r²SCAN+rVV10 run on BeHf4Zr2Cl12 (P1) finished: magnetic moment per formula unit = 0.00 μB
HSE06 run on O₉Pr₃Re₂ (P-1) (remark: 4f moments left out) finished: total spin moment = 0.00 μB/formula unit
r2SCAN run on IrNi (Pnma) finished: magnetic moment per formula unit = 1.2 μB
r²SCAN+U run on ZnV3O7 (Pnma) finished: magnetic moment = 3.00 μB per formula unit
HSE06 run on H₄MnRb₂ (I4/mmm) (remark: not the ground state) finished: net moment = 5.00 μB/formula unit
r2SCAN run on AsCs₄I (P2₁/m) finished: net magnetic moment = 0.00 μB per formula unit
r2SCAN run on Ta4Cr3 (P6/mmm) finished: total magnetic moment = 0.24 μB per formula unit
r²SCAN+U run on CaLiO₄V (Imma) finished: magnetic moment per formula unit = 0.00 μB
r2SCAN run on CaSn2 (Imma) finished: total magnetic moment per formula unit = 0.00 μB
HSE06 run on Ca₁₆F₇N₈Te (P-1) (remark: the magnetic order is undecided) finished: magnetic moment = 1.00 μB/formula unit
r²SCAN+rVV10 run on C₃NbTi₅ (C2/m) (remark: the magnetic order is undecided) finished: total magnetic moment = 0.5 μB/formula unit
AM05 run on Co₃MnNi (R3m) (remark: another spin order may be lower) finished: total spin moment = 3.93 μB/formula unit